Computed values

[DFT-r2SCAN] NbCuS₃ in Pnma: K/G = 1.79, v_l = 4.40 km s⁻¹, speed of sound (transverse waves) = 2.49 km s⁻¹, average sound velocity = 2.77 km s⁻¹, T_Debye = 304 K, minimum lattice thermal conductivity = 0.71 W/mK
[DFT-r2SCAN] EuCe₂S₂F₄ in I4/mmm: imaginary part of the interband dielectric function at 3 eV = 1.5, imaginary part of the interband dielectric function at 5 eV = 2.7
[DFT-r2SCAN] InRh₃Ca₂ in R-3m: V/N = 19.1 Å3/atom
[DFT-r2SCAN] ordered Ga₀.₅Al₀.₅As₀.₅P₀.₅ in Cc, temperature: 300: r2SCAN-BTE phonon thermal conductivity at 300 K, maximised over all directions = 34.41 W/mK, direction-averaged phonon thermal conductivity of the isotopically pure crystal at 300 K from the Boltzmann transport equation with r2SCAN = 33.65 W/mK, r2SCAN four-phonon scattering fraction for heat-carrying modes at 300 K = 6.09 %, phonon MFP at 50% of cumulative κ_L at 300 K from the Boltzmann transport equation with r2SCAN = 312.9 nm, r2SCAN phonon thermal conductivity in the a direction at 300 K from Boltzmann transport theory = 33.37 W/mK, lattice contribution to the thermal conductivity along b at 300 K (Boltzmann transport, r2SCAN meta-GGA) = 31.40 W/mK
[DFT-r2SCAN] Pd₃NiZr₂HfAs₄ in Pm: DOS at the Fermi level = 0.10 per eV per atom
[DFT-r2SCAN] Rh₉CrMo₂ in P4/mmm: Mo–Rh nearest-neighbor distance = 2.64 Å, d_NN(Rh–Rh) = 2.69 Å, Cr–Rh nearest-neighbor distance = 2.70 Å
[DFT-r2SCAN] Ag₃La in Cmcm: V/N = 22.6 Å3/atom
[DFT-r2SCAN] Ga₄PtRh₃Y₂ in P-4m2: λ_dip (reflectance) = 570 nm, dip reflectance = 49 %
[DFT-r2SCAN] Ir₂ScCu₃O₆ in P6₃/mcm: crystal density = 8.18 g/cm³, E_coh per atom = 5.15 eV per atom
[MS-PBEl] Mo₁₅Nb in Pm-3m: calculated E_g = 0.00 eV
[DFT-r2SCAN] Ba4Ir3Ag in Pm: imaginary part of the interband dielectric function at 3 eV = 12, imaginary part of the interband dielectric function at 5 eV = 5.2
[r²SCAN on a learned potential's paths] Ir₅NiMg₂B₂ in P4/mbm, boron vacancy (V_B) diffusion, path: the easiest that leads in all three directions: 3D migration barrier = 2.98 eV
[DFT-HSE06] h-BN in P6₃/mmc, magnesium replacing boron complexed with magnesium replacing boron (Mg_B–Mg_B) (remark: Mg_B–Mg_B(+2) can rearrange into a lower defect; the host may rearrange around Mg_B–Mg_B(+2); Mg_B–Mg_B can rearrange into a lower defect; shallow levels aren't counted): highest thermodynamically stable charge state = 2 e
[DFT-r2SCAN] Rh₂NbTi in P4/mmm (remark: metallic, and in good metals electrons carry most of the heat): K/G = 2.58, v_l = 5.96 km s⁻¹, speed of sound (transverse waves) = 3.01 km s⁻¹, average sound velocity = 3.38 km s⁻¹, T_Debye = 406 K, minimum lattice thermal conductivity = 1.1 W/mK
[r²SCAN+rVV10] Ag3TeI in R3: effective mass of electrons in the (001) plane = 0.46 m₀, m_e*[001] = 0.18 m₀
[DFT-HSE06] ordered GeS₀.₅Te₀.₅ in P2₁/m: shortest nearest-neighbor distance = 2.371 Å